Computed values

* orthorhombic NbVB<sub>3</sub> (Cmcm, orthorhombic): r2SCAN ε<sub>1</sub> at 633 nm -2.0, Im(ε) at 633 nm 22
* orthorhombic YRuCu (Imma, orthorhombic): r2SCAN ε<sub>1</sub> at 633 nm -2.9, Im(ε) at 633 nm 27
* L12 ScGa<sub>3</sub>: r2SCAN ε<sub>1</sub> at 633 nm -7.4, Im(ε) at 633 nm 39
* Ca3Au3Ga8 (C2/m): r2SCAN ε<sub>1</sub> at 633 nm -11, Im(ε) at 633 nm 23
* CaAg3In2 (Cmcm): r2SCAN ε<sub>1</sub> at 633 nm -15, Im(ε) at 633 nm 18
* Ba3Cu4P4 (P-3m1): r2SCAN ε<sub>1</sub> at 633 nm 4.8, Im(ε) at 633 nm 7.1
* tetragonal Ca<sub>2</sub>Pd<sub>3</sub>PtGa<sub>4</sub> (P-4m2, tetragonal): r2SCAN ε<sub>1</sub> at 633 nm -15, Im(ε) at 633 nm 13
* TaWTe4 (Cm): r²SCAN+rVV10 ε<sub>1</sub> at 633 nm 8.5, Im(ε) at 633 nm 9.0
* tetragonal CoIrAl<sub>2</sub> (P4/mmm, tetragonal): r2SCAN ε<sub>1</sub> at 633 nm 3.5, Im(ε) at 633 nm 19
* tetragonal Sr<sub>2</sub>Ca (I4/mmm, tetragonal): r2SCAN ε<sub>1</sub> at 633 nm -9.0, Im(ε) at 633 nm 5.0
* monoclinic Ag<sub>5</sub>Au<sub>6</sub>Zn (C2/m, monoclinic): r2SCAN ε<sub>1</sub> at 633 nm -15, Im(ε) at 633 nm 2.3
* rhombohedral Hf<sub>2</sub>VFe<sub>3</sub> (R-3m, rhombohedral): r2SCAN ε<sub>1</sub> at 633 nm 0.94, Im(ε) at 633 nm 31
* tetragonal LaMgNiSn<sub>2</sub> (P4/nmm, tetragonal): r2SCAN ε<sub>1</sub> at 633 nm 1.8, Im(ε) at 633 nm 20
* tetragonal SrCu<sub>2</sub>P<sub>2</sub> (P4/nmm, tetragonal): r2SCAN ε<sub>1</sub> at 633 nm 1.7, Im(ε) at 633 nm 4.2
* cubic ZrNi<sub>4</sub>Cu (F-43m, cubic): r2SCAN ε<sub>1</sub> at 633 nm -14, Im(ε) at 633 nm 24
* tetragonal Dy<sub>2</sub>CoGa<sub>8</sub> (P4/mmm, tetragonal): r2SCAN ε<sub>1</sub> at 633 nm -4.4, Im(ε) at 633 nm 33